Rh2YZn10 (space group Fmmm) | r2SCAN | imaginary dielectric function ε2 (interband only) at 3 eV: 13 | imaginary dielectric function ε2 (interband only) at 5 eV: 6.5